tetragonal CaNiGeH (P4/nmm) by r²SCAN → electrons per atom (filled shells, Ni 3d) 8.9, band centre from the Fermi level (filled shells, Ni 3d) -2.23 eV, electrons per atom (filled shells, Ge 4s) 1.6, band centre from the Fermi level (filled shells, Ge 4s) -8.80 eV, electrons per atom (filled shells, Ge 4p) 3.3, band centre from the Fermi level (filled shells, Ge 4p) -2.98 eV
hexagonal MnNiSi (P-62m) by r²SCAN → electrons per atom (filled shells, Mn 3d) 5.7, band centre from the Fermi level (filled shells, Mn 3d) -2.95 eV, electrons per atom (filled shells, Ni 3d) 8.9, band centre from the Fermi level (filled shells, Ni 3d) -2.69 eV, electrons per atom (filled shells, Si 3p) 3.3, band centre from the Fermi level (filled shells, Si 3p) -4.37 eV
IrAg2Zn5 (I4/mmm) by r²SCAN → electrons per atom (filled shells, Ir 5d) 8.6, band centre from the Fermi level (filled shells, Ir 5d) -2.77 eV, electrons per atom (filled shells, Ag 4d) 9.9, band centre from the Fermi level (filled shells, Ag 4d) -5.47 eV, electrons per atom (filled shells, Zn 3d) 10, band centre from the Fermi level (filled shells, Zn 3d) -7.82 eV
orthorhombic Ag₂Au₂Ga (Cmcm) by r²SCAN → electrons per atom (filled shells, Ag 4d) 9.8, band centre from the Fermi level (filled shells, Ag 4d) -4.76 eV, electrons per atom (filled shells, Au 5d) 9.7, band centre from the Fermi level (filled shells, Au 5d) -4.65 eV, electrons per atom (filled shells, Ga 4s) 1.5, band centre from the Fermi level (filled shells, Ga 4s) -6.48 eV
monoclinic Rb₂Np₂PuSe₆ (C2/m) by r2SCAN+rVV10 → electrons per atom (filled shells, Pu 5f) 5.2, band centre from the Fermi level (filled shells, Pu 5f) -1.29 eV, electrons per atom (filled shells, Se 4p) 4.6, band centre from the Fermi level (filled shells, Se 4p) -2.49 eV
La2Pt5B (I4mm) by r²SCAN → electrons per atom (filled shells, B 2p) 2.5, band centre from the Fermi level (filled shells, B 2p) -4.42 eV
monoclinic ordered Na₀.₅Li₀.₅AgCl₃ (C2/c) by r2SCAN+rVV10 → electrons per atom (filled shells, Ag 4d) 9.5, band centre from the Fermi level (filled shells, Ag 4d) -3.26 eV, electrons per atom (filled shells, Cl 3p) 5.5, band centre from the Fermi level (filled shells, Cl 3p) -2.07 eV
TiSnF6 (P2/c) by r2SCAN+rVV10 → electrons per atom (filled shells, F 2p) 5.5, band centre from the valence band top (filled shells, F 2p) -3.39 eV
Y3TiO5(OH)3 (P21/m) by r²SCAN → electrons per atom (filled shells, Y 4d) 1.1, band centre from the valence band top (filled shells, Y 4d) -2.35 eV, electrons per atom (filled shells, Ti 3d) 2.0, band centre from the valence band top (filled shells, Ti 3d) -2.54 eV, electrons per atom (filled shells, O 2p) 4.9, band centre from the valence band top (filled shells, O 2p) -1.86 eV
orthorhombic Lu₂Ir₃Si₅ (Ibam) by r²SCAN → electrons per atom (filled shells, Lu 5d) 2.3, band centre from the Fermi level (filled shells, Lu 5d) -3.34 eV, electrons per atom (filled shells, Lu 4f) 14, band centre from the Fermi level (filled shells, Lu 4f) -5.06 eV, electrons per atom (filled shells, Ir 5d) 8.1, band centre from the Fermi level (filled shells, Ir 5d) -3.85 eV
triclinic CsCd₂MnBr₈ (P-1) by r2SCAN+U+rVV10 → electrons per atom (filled shells, Br 4p) 5.5, band centre from the valence band top (filled shells, Br 4p) -1.71 eV
orthorhombic yttrium monoaluminate (Pmc2₁) by r²SCAN → electrons per atom (filled shells, Y 4d) 1.2, band centre from the valence band top (filled shells, Y 4d) -2.62 eV, electrons per atom (filled shells, Al 3p) 0.7, band centre from the valence band top (filled shells, Al 3p) -3.64 eV, electrons per atom (filled shells, O 2p) 5.1, band centre from the valence band top (filled shells, O 2p) -2.23 eV
monoclinic BaBe(PO₄)F (Cc) by r²SCAN → electrons per atom (filled shells, Ba 5p) 5.9, band centre from the valence band top (filled shells, Ba 5p) -9.87 eV, electrons per atom (filled shells, P 3p) 1.1, band centre from the valence band top (filled shells, P 3p) -4.73 eV, electrons per atom (filled shells, O 2p) 5.1, band centre from the valence band top (filled shells, O 2p) -2.37 eV
tetragonal RuIr₄Ga₅ (P4/mmm) by r²SCAN → electrons per atom (filled shells, Ga 4p) 2.1, band centre from the Fermi level (filled shells, Ga 4p) -5.26 eV
tetragonal Pt₉Al₂Sb (P4/mmm) by r²SCAN → electrons per atom (filled shells, Sb 5p) 3.0, band centre from the Fermi level (filled shells, Sb 5p) -6.08 eV
monoclinic Ag₃Cu₄F₁₂ (C2/m) by r2SCAN+U → electrons per atom (filled shells, Ag 4d) 9.7, band centre from the Fermi level (filled shells, Ag 4d) -1.66 eV, electrons per atom (filled shells, Cu 3d) 9.1, band centre from the Fermi level (filled shells, Cu 3d) -3.81 eV, electrons per atom (filled shells, F 2p) 5.7, band centre from the Fermi level (filled shells, F 2p) -4.13 eV
monoclinic Rb₂UO₂Se₂ (C2/m) by r2SCAN+rVV10 → electrons per atom (filled shells, O 2p) 4.4, band centre from the valence band top (filled shells, O 2p) -3.77 eV, electrons per atom (filled shells, Se 4p) 4.7, band centre from the valence band top (filled shells, Se 4p) -0.85 eV
orthorhombic Ba₂SiAs₃ (Cmce) by r2SCAN+rVV10 → electrons per atom (filled shells, Ba 5p) 6.0, band centre from the Fermi level (filled shells, Ba 5p) -12.88 eV, electrons per atom (filled shells, Si 3p) 2.5, electrons per atom (filled shells, As 4s) 1.7, band centre from the Fermi level (filled shells, As 4s) -9.75 eV, electrons per atom (filled shells, As 4p) 4.2
Sr2PdSn2O8 (C2/m) by r²SCAN → electrons per atom (filled shells, O 2p) 5.0, band centre from the valence band top (filled shells, O 2p) -2.15 eV
monoclinic TlCuSbBr₆ (C2) by r2SCAN+U+rVV10 → electrons per atom (filled shells, Tl 6s) 1.9, band centre from the valence band top (filled shells, Tl 6s) -3.73 eV, electrons per atom (filled shells, Tl 6p) 0.8, electrons per atom (filled shells, Cu 3d) 9.5, band centre from the valence band top (filled shells, Cu 3d) -3.71 eV, electrons per atom (filled shells, Sb 5s) 2.0
monoclinic C₆H₁₄Cl₂MnN₂O₄ (P2₁) by r2SCAN+rVV10 → electrons per atom (filled shells, C 2p) 2.4, band centre from the valence band top (filled shells, C 2p) -6.11 eV, electrons per atom (filled shells, O 2p) 4.7, band centre from the valence band top (filled shells, O 2p) -5.13 eV, electrons per atom (filled shells, Cl 3p) 5.7, band centre from the valence band top (filled shells, Cl 3p) -2.58 eV
hexagonal Y₃Rh₉Si₂Bi₃ (P-62m) by r²SCAN → electrons per atom (filled shells, Bi 6s) 1.6, band centre from the Fermi level (filled shells, Bi 6s) -11.99 eV, electrons per atom (filled shells, Bi 6p) 3.2, band centre from the Fermi level (filled shells, Bi 6p) -4.33 eV
monoclinic K₄U₃O₈(AsO₄)₂ (P2₁/c) by r²SCAN → electrons per atom (filled shells, As 4s) 0.5, band centre from the valence band top (filled shells, As 4s) -8.07 eV, electrons per atom (filled shells, As 4p) 1.2, band centre from the valence band top (filled shells, As 4p) -4.51 eV, electrons per atom (filled shells, O 2p) 4.7, band centre from the valence band top (filled shells, O 2p) -2.21 eV
La2YInO6 (P21/c) by r²SCAN → electrons per atom (filled shells, In 5s) 0.5, band centre from the valence band top (filled shells, In 5s) -4.47 eV, electrons per atom (filled shells, In 5p) 0.7, band centre from the valence band top (filled shells, In 5p) -2.64 eV, electrons per atom (filled shells, O 2p) 4.9, band centre from the valence band top (filled shells, O 2p) -1.40 eV
orthorhombic La₆Cu₅Al (Cmmm) by r²SCAN → electrons per atom (filled shells, Al 3p) 2.1, band centre from the Fermi level (filled shells, Al 3p) -1.52 eV
Y4Al3 (P6/mmm) by r²SCAN → electrons per atom (filled shells, Y 4d) 2.1, band centre from the Fermi level (filled shells, Y 4d) -1.18 eV, electrons per atom (filled shells, Al 3p) 2.3, band centre from the Fermi level (filled shells, Al 3p) -2.28 eV
monoclinic C₈H₇NO₃S (P2₁/m) by r2SCAN+rVV10 → electrons per atom (filled shells, C 2p) 2.8, band centre from the valence band top (filled shells, C 2p) -4.34 eV, electrons per atom (filled shells, H 1s) 0.7, band centre from the valence band top (filled shells, H 1s) -4.88 eV, electrons per atom (filled shells, O 2p) 4.7, band centre from the valence band top (filled shells, O 2p) -2.97 eV
hexagonal Tl₂HfSi₃O₉ (P6₃/m) by r²SCAN → electrons per atom (filled shells, Tl 6s) 1.9, band centre from the valence band top (filled shells, Tl 6s) -2.65 eV, electrons per atom (filled shells, Tl 6p) 0.5, band centre from the valence band top (filled shells, Tl 6p) -2.84 eV, electrons per atom (filled shells, Hf 5d) 1.7, band centre from the valence band top (filled shells, Hf 5d) -3.56 eV
rhombohedral Sr₂La₃Co₄FeO₁₅ (R3m) by r2SCAN+U → electrons per atom (filled shells, Fe 3d) 5.6, band centre from the Fermi level (filled shells, Fe 3d) -6.15 eV, electrons per atom (filled shells, O 2p) 5.0, band centre from the Fermi level (filled shells, O 2p) -2.91 eV
orthorhombic Ag₂Ga₁₀Sn (Fmmm) by r²SCAN → electrons per atom (filled shells, Sn 5s) 1.7, band centre from the Fermi level (filled shells, Sn 5s) -6.24 eV, electrons per atom (filled shells, Sn 5p) 2.2, band centre from the Fermi level (filled shells, Sn 5p) -2.64 eV
Y3Ag3Ga8 (Immm) by r²SCAN → electrons per atom (filled shells, Y 4d) 2.2, band centre from the Fermi level (filled shells, Y 4d) -2.79 eV, electrons per atom (filled shells, Ag 4d) 9.7, band centre from the Fermi level (filled shells, Ag 4d) -5.64 eV, electrons per atom (filled shells, Ga 4s) 1.0, band centre from the Fermi level (filled shells, Ga 4s) -7.30 eV
Y4Sb2TeSe (P2/m) by r2SCAN+rVV10 → electrons per atom (filled shells, Y 4d) 2.1, band centre from the Fermi level (filled shells, Y 4d) -3.41 eV, electrons per atom (filled shells, Sb 5s) 1.5, band centre from the Fermi level (filled shells, Sb 5s) -9.99 eV, electrons per atom (filled shells, Sb 5p) 3.9, band centre from the Fermi level (filled shells, Sb 5p) -3.05 eV